First-principles data

Crystal	Space group	Functional	Remark	Result
Zn2VGe2	Imm2	PET-OMat-S (machine-learned potential)	-	conventional cell volume 172.9 Å³; number of formula units Z 2; volume per atom 17.29 Å³
LaMo2Si2C	P4/mmm	DFT-r2SCAN	-	unit cell volume (Z = 1) 98.33 Å³
SrGeTe2	R-3m	PET-MAD-S 1.6 (machine-learned potential)	-	volume of the conventional unit cell (hexagonal axes) 387.6 Å³; number of atoms in the cell 12
ZrNbI5	P-1	r2SCAN+D4	-	unit cell volume (14 atoms) 483.4 Å³
SrSn3Se4	Cmmm	PET-OMat-S (machine-learned potential)	-	unit cell volume 464.1 Å³; number of formula units Z 2
SnSi3O8	Immm	rigid-ion Morse (force field)	-	unit cell volume 222.0 Å³; number of formula units Z 2
Pb2TiZrO6	P4/mmm	DFT-PBEsol	-	unit cell volume 131.4 Å³; number of formula units Z 1; volume per atom 13.14 Å³
CsCu2F5	I4_1md	r2SCAN+rVV10	-	unit cell volume 510.4 Å³; number of formula units Z 4; volume per atom 15.95 Å³
BaSrMgO3	Imm2	DFT-PBEsol	-	cell volume (12 atoms) 195.6 Å³
Zr4Tl2C3	P-3m1	DFT-r2SCAN	-	conventional cell volume 154.1 Å³; number of atoms in the cell 9
NiSi3As	P-3m1	DFT-r2SCAN	-	unit cell volume 350.6 Å³; number of formula units Z 4
MgBeSbH	P3m1	MACE-MPA-0 (machine-learned potential)	-	volume of the conventional unit cell (4 atoms) 62.67 Å³; volume per atom 15.67 Å³
MgAg2SnSe4	I-4	PBEsol+SOC	-	volume of the conventional unit cell 427.0 Å³; number of formula units Z 2
Rb2CuCl2Br2	Cmce	DFT-PBEsol	-	unit-cell volume (28 atoms) 822.4 Å³; volume per atom 29.37 Å³
ZrSiC2	R3m	DFT-PBE	-	unit cell volume (hexagonal axes) 161.4 Å³; number of atoms in the cell 12; volume per atom 13.45 Å³
Zr5Si4	Pnma	DFT-r2SCAN	-	cell volume 667.1 Å³; number of atoms in the cell 36
Zr2NbC2N	I4/mmm	HISS	-	unit cell volume (Z = 2) 143.1 Å³
InAl3O6	Cm	DFT-PBEsol	-	unit-cell volume 200.3 Å³; number of formula units Z 2
Zr10Pb3B16	P3m1	DFT-r2SCAN	-	volume of the unit cell 371.2 Å³; number of atoms in the cell 29
Ca2PI	P3m1	AM05	-	unit-cell volume (Z = 1) 128.9 Å³; volume per atom 32.23 Å³
KMgP	P4/nmm	DFT-PBE	-	cell volume V 152.2 Å³; number of atoms in the cell 6; volume per atom 25.37 Å³
Sr2SnO4 (distrontium stannate)	P4_2/ncm	PET-OMAD-S+D3(BJ) (machine-learned potential)	-	volume of the unit cell (Z = 4) 404.5 Å³; volume per atom 14.45 Å³
IrCo	Pm-3m	DFT (LDA)	not the ground state	conventional cell volume (Z = 1) 24.00 Å³
Al4Sn2TeS	I-4	DFT-HSE06	-	cell volume 438.7 Å³; number of atoms in the cell 16
Lu4CON2	R-3m	DFT-r2SCAN	-	unit cell volume (hexagonal axes) 660.0 Å³; number of atoms in the cell 48; volume per atom 13.75 Å³
CuCoB2O5	P-1	r2SCAN+U	-	unit cell volume 178.7 Å³; number of atoms in the cell 18; volume per atom 9.930 Å³
Ni	Fm-3m	DFT-r2SCAN	-	conventional cell volume 42.15 Å³; number of atoms in the cell 4
Na2CoO3	Ama2	DFT-r2SCAN	-	unit-cell volume 348.5 Å³; number of formula units Z 4
InAgSSe	R-3m	DFT-HSE06	-	cell volume V (hexagonal axes) 573.0 Å³; number of atoms in the cell 24
NiAl (nickel monoaluminide)	P3m1	MACE-MPA-0 (machine-learned potential)	-	unit cell volume (Z = 3) 76.84 Å³
PtTa2S6	C2/m	r2SCAN+D3(BJ)	-	cell volume V 348.0 Å³; number of atoms in the cell 18; volume per atom 19.34 Å³
LaRh2B2C	I4/mmm	BLYP	-	conventional cell volume (12 atoms) 164.2 Å³